Calculated properties

At the r²SCAN level, Sc8CO3N4 in R-3m shows an energy above hull of 7 meV/atom, a cohesive energy of 6.71 eV/atom, a states at Fermi level of 0.17 per eV per atom, an unenhanced Sommerfeld coefficient of 6.6 mJ/(mol K²) and a density of 4.34 g/cm³.
At the r²SCAN level, Ca2ScPd3 in P4/mmm shows an energy above hull of 9 meV/atom, a cohesive energy of 4.17 eV/atom, a states at Fermi level of 0.52 per eV per atom, an unenhanced Sommerfeld coefficient of 7.32 mJ/(mol K²) and a density of 6.06 g/cm³.
According to PBEsol+DMFT, C4 Hf3 Nb1 in P4/mmm, #123 has an electronic heat capacity coefficient γ of 4.024 mJ/(mol K²).
According to r²SCAN, Cd1 Cu1 Ga1 S3 in Cm, #8 has a lowest optical phonon at the zone centre (negative if imaginary) of 57.97 cm⁻¹, a mean linear thermal expansion coefficient at 300 K of 7.609 10⁻⁶/K, a mean Grüneisen parameter at 300 K of 0.929, a heat capacity at constant pressure at 300 K of 137.10 J/(mol K) and an entropy at 298.15 K of 194.58 J/(mol K).
According to r²SCAN, Al1 Ni2 Pd5 in Pbam, #55 has an energy above hull of 44 meV/atom, a cohesive energy of 4.48 eV/atom, a states at Fermi level of 0.56 per eV per atom, an unenhanced Sommerfeld coefficient of 10.56 mJ/(mol K²) and a density of 10.19 g/cm³.
At the r2SCAN+rVV10 level, AsOF3 in P1 shows an isochoric heat capacity (50 K) of 21.0 J/(mol K), an isochoric heat capacity (100 K) of 43.0 J/(mol K), an isochoric heat capacity (200 K) of 73.5 J/(mol K), an isochoric heat capacity (298 K) of 91.5 J/(mol K), an isochoric heat capacity (600 K) of 113.5 J/(mol K) and an isochoric heat capacity (1000 K) of 120.5 J/(mol K).
According to r2SCAN, harmonic, at constant volume, tetragonal double perovskite Sr2GaSbO6 has a harmonic heat capacity at 298 K by r2SCAN of 200 J/(mol K).
According to r²SCAN, Cu4 Sc2 Zn5 in Fmmm, #69 has an energy above hull of 66 meV/atom, a cohesive energy of 3.04 eV/atom, a states at Fermi level of 0.36 per eV per atom, an unenhanced Sommerfeld coefficient of 9.2 mJ/(mol K²) and a density of 6.64 g/cm³.
At the r²SCAN level, Y3SbP2 in P-3m1 shows an energy above hull of 33 meV/atom, a cohesive energy of 5.29 eV/atom, a states at Fermi level of 0.16 per eV per atom, an unenhanced Sommerfeld coefficient of 2.28 mJ/(mol K²), a density of 4.98 g/cm³ and a formation energy with spin-orbit coupling of -1.684 eV/atom.
According to r²SCAN, RbSc(SeO3)2 in P63mc has a vibrational entropy (50 K) of 31 J/(mol K), a vibrational entropy (100 K) of 85 J/(mol K), a vibrational entropy (200 K) of 178 J/(mol K), a vibrational entropy (298 K) of 249 J/(mol K), a vibrational entropy (600 K) of 400 J/(mol K) and a vibrational entropy (1000 K) of 521 J/(mol K).
According to r²SCAN, CaGeO3 in C2/c has a vibrational entropy (50 K) of 5.5 J/(mol K), a vibrational entropy (100 K) of 23.0 J/(mol K), a vibrational entropy (200 K) of 63.0 J/(mol K), a vibrational entropy (298 K) of 96.5 J/(mol K), a vibrational entropy (600 K) of 170.5 J/(mol K) and a vibrational entropy (1000 K) of 230.5 J/(mol K). In the lab, CaGeO3 (triclinic, P-1) shows a standard entropy of 87.4 J/(mol K) (298 K).
At the r²SCAN level, Ga1 Ru2 in I4/mmm, #139 shows an energy above hull of 65 meV/atom, a cohesive energy of 5.30 eV/atom, a states at Fermi level of 0.65 per eV per atom, an unenhanced Sommerfeld coefficient of 4.56 mJ/(mol K²) and a density of 10.92 g/cm³.